DFT results

* ThGeO [Cmcm]: r²SCAN shear modulus μ 65 GPa, Young's modulus of elasticity 165 GPa